Calculated properties

hexagonal InGaO3 (space group P63/mmc) | GGA-PBE | unit cell volume (Z = 2): 121.2 Å³